Compound; Space group; Functional; Result
orthorhombic FePdNi; Imm2; EAM (force field); "volume of the conventional unit cell 75.77 Å³; number of atoms in the cell 6; volume per atom 12.63 Å³"
Ca4Bi4O8IBr3; Cm; r2SCAN; "volume of the conventional unit cell 817.6 Å³; number of atoms in the cell 40"